Calculated properties

vdW-DF3-opt2 run on hexagonal NbMoS4 (P-6m2) finished: magnetic moment = 0.00 μB per formula unit
r²SCAN run on orthorhombic W3MnB4 (Pmm2) finished: magnetic moment = 2.68 μB per formula unit
r²SCAN run on tetragonal NaBaAgSiO4 (P-421m) finished: magnetic moment = 0.00 μB per formula unit
r²SCAN run on tetragonal YCuGa6 (P4/mmm) finished: magnetic moment = 0.00 μB per formula unit
HSEsol run on NiWO4 (P2/c) (remark: other calculations of this phase find no net moment) finished: magnetic moment = 2.00 μB per formula unit
PW91+U run on tetragonal SrGdCuO4 (I4mm) (remark: another spin order may be lower) finished: magnetic moment = 7.00 μB per formula unit
r2SCAN+rVV10 run on rhombohedral ZnInPS (R3m) finished: magnetic moment = 0.00 μB per formula unit
r²SCAN run on Rh4Pt (Immm) finished: magnetic moment = 0.00 μB per formula unit
r²SCAN run on tetragonal LaAg2In2 (I4/mmm) finished: magnetic moment = 0.00 μB per formula unit
r²SCAN run on CaCr4C4 (I4/m) finished: magnetic moment = 2.98 μB per formula unit
revTPSS run on BaNiPdGe2 (I-4m2) finished: magnetic moment = 0.00 μB per formula unit
PBEsol+SOC run on VCo2Sn (Fm-3m) finished: magnetic moment = 2.93 μB per formula unit
r2SCANh run on Ag15Al8B8Se32Br (P2) finished: magnetic moment = 0.00 μB per formula unit
GGA-PBEsol run on tetragonal Sc2MnAuC (P4/mmm) (remark: not the ground state; doubtful: the cells may be in different spin or electronic states, so their differences needn't come from the stated change) finished: magnetic moment = 1.57 μB per formula unit
r2SCAN+U run on Sr3VO5 (P4/nbm) finished: magnetic moment = 0.00 μB per formula unit
HSE run on orthorhombic ZnBeTe2 (Pmn21) finished: magnetic moment = 0.00 μB per formula unit
r²SCAN run on RbCO2F (P21/m) finished: magnetic moment = 0.00 μB per formula unit
r2SCAN+rVV10 run on monoclinic HoTiO3Cl (C2/m) (remark: 4f moments left out) finished: magnetic moment = 0.00 μB per formula unit
rev-vdW-DF2+SOC run on monoclinic Co4Ni (C2/m) (remark: another spin order may be lower) finished: magnetic moment = 6.92 μB per formula unit
GGA-PBEsol run on tetragonal ZnNi2O4 (I41/a) (remark: the magnetic order is undecided) finished: magnetic moment = 2.00 μB per formula unit
r²SCAN run on monoclinic MnFeSi5 (P2/m) finished: magnetic moment = 0.00 μB per formula unit
PW91 run on tetragonal Mn2ZnAl (P4/mmm) (remark: other calculations of this phase find no net moment) finished: magnetic moment = 5.01 μB per formula unit
r2SCAN+rVV10 run on BaPd3Sn (I4mm) finished: magnetic moment = 0.00 μB per formula unit
r²SCAN run on Mn2Co4AlSi (R-3m) finished: magnetic moment = 9.02 μB per formula unit